Calculated properties

Q: What does AM05 give for Cl2 F4 Lu1 Y1 (I4/mmm) (remark: doubtful: it includes the strain energy of another functional's geometry)?
A: The energy of mixing from YLuF6 and YLuCl6 in the Fm-3m structure is -8.392 meV/atom.